Calculated properties

HSE06 with spin-orbit coupling run on HgGa4Sb4Te (R3m, rhombohedral) finished: Rashba contribution to the spin texture at the conduction band edge (HSE06) = 100 %, fraction of the CBM spin texture along a single axis (HSE06) = 50 %, HSE06 overall share of conduction-band-edge spins along a single axis = 50 %, valence-band-edge valley splitting calculated with HSE06 = 0.000 meV, Eg^dir − Eg (HSE06+SOC) = 0.00 eV